{"formula": "CsRbAu₂Cl₂F₄", "sg": "Cm, monoclinic", "xc": "DFT-r2SCAN", "remark": "doubtful", "hole mass (harmonic mean over directions) [m_e]": 3.027}